{"formula": "CaPtAg", "sg": "Cmcm", "xc": "r2SCAN meta-GGA", "states at the Fermi level per eV per atom of its element (Ca 3d)": 0.22, "states at the Fermi level per eV per atom of its element (Pt 5d)": 0.15, "states at the Fermi level per eV per atom of its element (Ag 4d)": 0.048}
{"formula": "Hf6FeZn5", "sg": "Immm", "xc": "r2SCAN meta-GGA", "states at the Fermi level per eV per atom of its element (Hf 5d)": 0.77, "states at the Fermi level per eV per atom of its element (Fe 3d)": 0.69, "states at the Fermi level per eV per atom of its element (Zn 3d)": 0.012}
{"formula": "Ba3SbO6", "sg": "P21/c", "xc": "r2SCAN meta-GGA", "states at the Fermi level per eV per atom of its element (Ba 5d)": 0.037, "states at the Fermi level per eV per atom of its element (Sb 5s)": 0.00, "states at the Fermi level per eV per atom of its element (Sb 5p)": 0.002, "states at the Fermi level per eV per atom of its element (O 2p)": 0.53}
{"formula": "Mg5PdAu2", "sg": "Pbam", "xc": "r2SCAN meta-GGA", "states at the Fermi level per eV per atom of its element (Pd 4d)": 0.15, "states at the Fermi level per eV per atom of its element (Au 5d)": 0.046}
{"formula": "Ca2RuPt3Si4", "sg": "P-4m2", "xc": "r2SCAN meta-GGA", "states at the Fermi level per eV per atom of its element (Ca 3d)": 0.39, "states at the Fermi level per eV per atom of its element (Ru 4d)": 0.50, "states at the Fermi level per eV per atom of its element (Pt 5d)": 0.21, "states at the Fermi level per eV per atom of its element (Si 3p)": 0.36}
{"formula": "KAu3Sn3", "sg": "Pmmn", "xc": "r2SCAN meta-GGA", "states at the Fermi level per eV per atom of its element (Au 5d)": 0.095, "states at the Fermi level per eV per atom of its element (Sn 5s)": 0.085, "states at the Fermi level per eV per atom of its element (Sn 5p)": 0.49}
{"formula": "Ce2Zn17", "sg": "P63/mmc", "xc": "r2SCAN meta-GGA", "states at the Fermi level per eV per atom of its element (Ce 5d)": 0.71, "states at the Fermi level per eV per atom of its element (Zn 3d)": 0.006}
{"formula": "La4MgPd", "sg": "F-43m", "xc": "r2SCAN meta-GGA", "states at the Fermi level per eV per atom of its element (La 5d)": 1.15, "states at the Fermi level per eV per atom of its element (La 4f)": 0.11, "states at the Fermi level per eV per atom of its element (Pd 4d)": 0.17}